Calculations on Pt2Mo-type MoNi2 [Immm] (-4.5% biaxial strain in the (001) plane, other dimensions held) with DFT-HSE06 yield a lowest optical phonon at the zone centre (negative if imaginary) of 192.4 cm⁻¹. With DFT-r2SCAN, we obtain for NbTaLi₂O₆ [Amm2] (+1% (001) biaxial strain) a volume of 14.1 Å³ per atom. Calculations on InGdBa₃S₆ [R3̄c] with r2SCAN+rVV10 yield a rms displacement along one axis at 298 K (Ba) of 0.098 Å, a rms displacement along one axis at 298 K (Gd) of 0.087 Å, a rms displacement along one axis at 298 K (In) of 0.087 Å and a rms displacement along one axis at 298 K (S) of 0.097 Å. With r2SCAN+rVV10 with HSE06 band edges, we obtain for Ru(0001) on CaO(110) (rock salt structure) an electron barrier of 2.30 eV. With r2SCAN+U, we obtain for CrHoTeO₆ [P3̄1c] a bulk over shear modulus of 2.00, a longitudinal sound speed of 6.46 km/s, a transverse sound speed of 3.54 km/s, a mean sound speed of 3.95 km/s, a Debye temperature of 511 K and a minimum lattice thermal conductivity of 1.4 W/(m K). Calculations on the (10-2) surface of SrInTaO5 [C2/c] (ending in O over O and SrInTaO, from the bulk band edges) with DFT-r2SCAN yield a surface electron affinity of 2.58 eV. Calculations on electrons in PbSn3Te4 [Pm-3m] with r2SCAN + SOC (remark: The undoped crystal's own electrons and holes change the coefficient by 10 μV/K or more up to 10¹⁹ per cm³ at 300 K, up to 10²⁰ at 600 K and up to 10²⁰ at 900 K, and the second set's often at heavier doping and lower temperature too. Those values, of which some even have their sign reversed, hang on the overlap, and on giving electrons and holes the same relaxation time. r2SCAN can close a real gap. HSE06 gives these bands no gap) yield a highest power factor over relaxation time (with a coefficient of at least 100 microvolt per K, 600 K) of 54 ×10¹⁰ W/(m K² s). Calculations on a (101)-oriented SrHfAs₂O₈ surface [C2/m] (terminated by 2 O over 2 O and As) with DFT-r2SCAN yield a filled surface states above valence top of 0.43 eV and a tensile surface stress averaged over directions of 1.5 N/m. Calculations on PdTiSi [P4/nmm] with TPSS yield a density of states within about 0.2 eV of the Fermi level of 0.821 states/eV per atom. With PET-OMAD-S (machine-learned potential), we obtain for MgZr3N [Pmmm] a lowest optical phonon at the zone centre (negative if imaginary) of 134.6 cm⁻¹. Calculations on MgKSb [P4/nmm] with r2SCAN and r2SCAN+rVV10 yield a static dielectric constant of 10.8. Calculations on Ca4YAu5 [P4/mmm] with DFT-r2SCAN yield a states at the Fermi level of 0.67 per eV per atom. With r2SCAN+rVV10 shifted to the HSE06 gap, we obtain for NaCrGeSe3 [P21/m] a calculated onset above band gap of 0.16 eV, an onset of direct absorption at 10 per μm of 1.98 eV, a direct absorption at 589 nm of 14 per μm and an efficiency of an ideal solar cell 0.5 μm thick by direct absorption of 28.0 %. Calculations on V₃SnAg₂S₆ [P6̄2m] with DFT-r2SCAN yield a quadrupole coupling size (V) of 4.87 MHz and a highest NQR line (V) of 1.04 MHz. Calculations on Mg₂GeTe₄ [I4̄2m] with DFT-HSE06 yield a lowest optical phonon at the zone centre (negative if imaginary) of 46.62 cm⁻¹. Calculations on Fe10CoPd [P-1] with HISS yield a calculated band gap of 0.00 eV.